DFT results

Crystal, Case, Functional, Remark, Result
B2 PrCd(110)/cubic Si(110) Schottky contact, -, r2SCAN+rVV10 with HSE06 band edges, this method failed a lab check: a barrier's change between two metals on one substrate; 4f levels left out, electron barrier height 0.473 eV; hole barrier height 0.643 eV
cubic VN(100)/hexagonal Al5C3N(0001) Schottky contact, -, r2SCAN+rVV10 with HSE06 band edges, this method failed a lab check: a barrier's change between two metals on one substrate, electron barrier height 0.87 eV; hole barrier height 1.43 eV
cubic LaS(100)/tetragonal Ba3TiS5(001) Schottky contact, -, r2SCAN+rVV10 with HSE06 band edges, this method failed a lab check: a barrier's change between two metals on one substrate, electron barrier height 0.284 eV; hole barrier height 1.92 eV
Ir2P on GaN(10-10), -, r2SCAN with HSE06 band edges, this method failed its lab check, electron barrier height 0.67 eV; hole barrier height 2.49 eV
Ge with an a-Ti2Y2O7 overlayer, -, r2SCAN with hybrid band edges, a learned potential made the glass; this method failed its lab check, conduction-band offset (Ti2Y2O7 minus Ge) 1.847 eV; valence-band offset (Ge minus Ti2Y2O7) 2.757 eV
amorphous Hf0.9Al0.1O1.95 on monolayer WSe2, -, r2SCAN with hybrid band edges, a learned potential made the glass; this method failed its lab check, conduction-band offset (Hf0.9Al0.1O1.95 minus WSe2) 1.352 eV; valence-band offset (WSe2 minus Hf0.9Al0.1O1.95) 2.952 eV
LaPb3 in contact with AlGaSb2(110), -, r2SCAN with HSE06 band edges, this method failed its lab check, electron barrier height 0.59 eV; hole barrier height 0.26 eV
substitutional Er on the Co site at the CoSi2(001)/Si(001) interface (7-fold model), 1.69×10¹⁴ cm⁻², r2SCAN, another sort of site lies lower; a lone dopant may differ; an idealized interface; this method failed its lab check, "barrier height for electrons (ΦB,n) 0.16 eV; p-type Schottky barrier height 0.61 eV"
CoAl(110) coating on Hf-terminated SrHfO3(010), -, r2SCAN+rVV10 with HSE06 band edges, -, electron barrier height 2.23 eV